Computed values

Compound & Symmetry & Method & Remark & Cell volume per atom [Å^3/atom] \\
\hline
cubic LiBC4P4 & P-43m, no. 215 & DFT (PBEsol) & - & 27.8 \\
orthorhombic Sr2MnTiO5 & Ima2, no. 46 & r2SCAN+U & - & 13.7 \\
tetragonal MnPtO4 & I4_1md, no. 109 & DFT (r2SCAN) & not the ground state & 10.1 \\
monoclinic Ca2MoF8 & C2/m, no. 12 & r2SCAN+U & - & 14.6 \\